Calculated properties

r²SCAN+rVV10 predicts that ZnAgF₅ (space group P1̄) has a cell volume V (Z = 1) of 92.12 Å³ and a volume per atom of 13.16 Å³.
WC gives IrMnHf₂ (space group Fm3̄m) a cell volume V (Z = 4) of 259.7 Å³ and a volume per atom of 16.23 Å³.
DFT (PBEsol) gives Pb₂LuSbO₆ (space group P4/mmm) a cell volume V (10 atoms) of 141.8 Å³.
r2SCAN meta-GGA predicts that HfScYO₅ (space group I4/mmm) has a cell volume V of 483.8 Å³, a number of formula units Z of 4 and a volume per atom of 15.12 Å³.
r2SCAN meta-GGA gives Zr₂N (space group I4₁/amd) a cell volume V of 197.0 Å³ and a number of formula units Z of 4.
r2SCAN meta-GGA gives Cr₂SiB₂ (space group Cmmm) a cell volume V of 87.50 Å³ and a number of formula units Z of 2.
DFT-LDA predicts that VBiTe₄ (space group P6̄m2) has a cell volume V of 164.3 Å³ and a number of formula units Z of 1.
MS2 predicts that AgHfZr (space group P4/nmm) has a cell volume V (Z = 2) of 121.8 Å³ and a volume per atom of 20.29 Å³.